First-principles data

We ran r²SCAN+rVV10 on the interface between Tl(0001) and Li<sub>2</sub>SiO<sub>3</sub>(100) (remark: this method failed a lab check: a work of adhesion's change between two substrates) and found that its work of separation is 0.31 J m⁻², its work of adhesion W<sub>ad</sub> (at most 2γ_metal) is 0.31 J m⁻² and its angle of contact is 110 deg. We ran r²SCAN+rVV10 on the SrHfO<sub>3</sub>(010)/RuS<sub>2</sub>(100) interface and found that its work of separation is 1.27 J m⁻², its minimum interfacial distance is 2.60 angstrom and its interface dipole potential step ΔV is -0.339 eV. When the GdGaO<sub>3</sub>(110)/TiO<sub>2</sub>(101) (P4<sub>2</sub>/mnm) interface is calculated with r²SCAN+rVV10, the work of separation is 1.88 J m⁻², the minimum interfacial distance is 1.92 angstrom and the interface dipole potential step ΔV is -1.12 eV. When the rhombohedral GeTe(11-20)/MgV<sub>2</sub>O<sub>6</sub>(001) interface is calculated with r²SCAN+rVV10, the work of separation is 0.278 J m⁻², the minimum interfacial distance is 2.08 angstrom and the interface dipole potential step ΔV is -0.342 eV.